Simulation summary

According to r2SCAN meta-GGA, a MoIr₃/Ge (110) Schottky junction has a specific interfacial energy of 1.22 J/m2.
According to r2SCAN meta-GGA, a SrVO₃/Si (110) Schottky junction has a specific interfacial energy of -2.31 J/m2.
At the r2SCAN meta-GGA level, a Mo/GaP (100) Schottky junction shows a specific interfacial energy of 1.27 J/m2.
At the r2SCAN meta-GGA level, a SrGe/Ge (111) Schottky junction shows a specific interfacial energy of 0.344 J/m2.
According to r2SCAN meta-GGA, a NiGe/Cd₂SeTe (001) Schottky junction has a specific interfacial energy of 1.20 J/m2.
At the r2SCAN meta-GGA level, a V₂AlC/AlN (000-1) Schottky junction shows a specific interfacial energy of 2.85 J/m2.
According to r2SCAN meta-GGA, a Pd₂Ge/F-terminated diamond (111) Schottky junction has a specific interfacial energy of -4.48 J/m2.
According to r2SCAN meta-GGA, a V₂Ga₅/GaAs (110) Schottky junction has a specific interfacial energy of 1.12 J/m2.
According to r2SCAN meta-GGA, WNi4 on GaAs(110) has a specific interfacial energy of 0.93 J/m2.
At the r2SCAN meta-GGA level, a V₂AlC/GaP (100) Schottky junction shows a specific interfacial energy of 0.81 J/m2.
At the r2SCAN meta-GGA level, a GdB₂/AlAs (001) Schottky junction shows a specific interfacial energy of 0.17 J/m2.
At the r2SCAN meta-GGA level, YNi3 on ZnO(0001) shows a specific interfacial energy of -3.23 J/m2.